Calculated properties

r2SCAN meta-GGA run on K2NiCl2F2 (I4/mmm) finished: unit cell volume (Z = 2) = 267.4 Å³
HSE06 hybrid DFT run on PdCuPO (P4/nmm) finished: unit cell volume (8 atoms) = 129.9 Å³
r2SCAN meta-GGA run on AgLuTe2 (P3m1) finished: unit cell volume (4 atoms) = 123.7 Å³, volume per atom = 30.93 Å³
RPBE run on CdHgMg2Se4 (Pmm2) finished: unit cell volume (8 atoms) = 237.0 Å³, volume per atom = 29.62 Å³
AM05 run on Pt2Si3 (P63/mmc) finished: unit cell volume = 157.1 Å³, number of atoms in the cell = 10
r2SCAN meta-GGA run on Zr5TiTa2N2 (I4/mmm) finished: unit cell volume = 350.2 Å³, number of formula units Z = 2
MACE-MPA-0 (machine-learned potential) run on La2Zr3Zn2 (R3m) finished: unit cell volume (hexagonal axes, Z = 3) = 515.2 Å³, volume per atom = 24.53 Å³
DFT (PBEsol) run on Rb2PdI6 (Fm-3m) finished: unit cell volume = 1347 Å³, number of formula units Z = 4
HSE06 hybrid DFT run on MgZnHg4S2Se4 (Cm) finished: unit cell volume (Z = 2) = 636.9 Å³
r2SCAN meta-GGA run on Na3BaYbN (P3m1) finished: unit cell volume (6 atoms) = 190.1 Å³
PET-OMat-S (machine-learned potential) run on Zn4SeTe3 (R3m) finished: unit cell volume (hexagonal axes, 24 atoms) = 673.7 Å³, volume per atom = 28.07 Å³
r2SCAN meta-GGA run on CuGaF5 (Immm) finished: unit cell volume (14 atoms) = 171.6 Å³